Computed values

B2 BaTe by r2SCAN+rVV10 -> average phonon frequency of the Ba atoms 68 1/cm, average phonon frequency of the Te atoms 80 1/cm